Calculated properties

At the HSE06+D3 level, FeC₆Sn₂N₆ in P3̄, No. 147 shows a cell volume (Z = 1) of 248.9 Å³ and a volume per atom of 16.59 Å³. According to r2SCANh, CdSn₃GeTe₂Se₃ in P3m1, No. 156 has a cell volume (10 atoms) of 293.5 Å³ and a volume per atom of 29.35 Å³. According to PBEsol, CsCu₃HfSe₄ in P4̄3m, No. 215 has a volume of the unit cell of 253.2 Å³ and a number of formula units Z of 1. According to r2SCAN, TmAgPb in P6̄2m, No. 189 has a unit cell volume (9 atoms) of 214.3 Å³. According to PET-OMAD-S (machine-learned potential), CuGe₂P₃ in Imm2, No. 44 has a cell volume V of 227.6 Å³ and a number of formula units Z of 2. According to r2SCAN+rVV10, SrCaMgSi₂O₇ in P2₁, No. 4 has a unit cell volume (24 atoms) of 314.9 Å³. At the r2SCAN level, Al₃C in P3̄m1, No. 164 shows a conventional cell volume of 171.4 Å³ and a number of atoms in the cell of 12. At the PET-OMAD-S (machine-learned potential) level, Pb4SSeTe2 in Pmm2 shows a volume of the conventional unit cell of 242.1 Å³, a number of formula units Z of 1 and a volume per atom of 30.27 Å³. According to PBEsol, LiScPdGe in P-43m has a unit-cell volume (16 atoms) of 255.8 Å³. According to PBEsol, LaPt₄Zn in P6̄m2, No. 187 has a unit cell volume (6 atoms) of 108.5 Å³. At the r2SCAN level, Nb₁₀Ge₇ in P3̄1m, No. 162 shows a cell volume (Z = 1) of 284.5 Å³. At the MACE-MPA-0 (machine-learned potential) level, Fe₆ZnGe in P4/mmm, No. 123 shows a conventional cell volume (8 atoms) of 97.22 Å³ and a volume per atom of 12.15 Å³.